Within r²SCAN, the Cu-Au-Ga compound Cu3Au2Ga (Cmmm) is found to have a ρλ figure of merit along the worst transport axis of 9.56 ×10⁻¹⁶ Ω m².
Within r²SCAN, the V-Mo-Ru compound V12MoRu3 (P4/mmm) is found to have a ρλ figure of merit along the worst transport axis of 11.9 ×10⁻¹⁶ Ω m².
Within r²SCAN, the Y-Co-Ag compound Y3Co2Ag (P4/mmm) is found to have a ρλ figure of merit along the worst transport axis of 51.6 ×10⁻¹⁶ Ω m².
Sr3ScNb2O9 (strontium scandium niobium oxide) (P-3m1) was studied in r²SCAN, where its ρλ figure of merit along the worst transport axis equals 27.0 ×10⁻¹⁶ Ω m².